Computed values

compound, space group, theory, conduction-band density of states mass from G₀W₀ [mₑ]
BiInSe, Pnma, "G0W0 from r2SCAN, with spin-orbit coupling where it matters, at 300 K", 0.22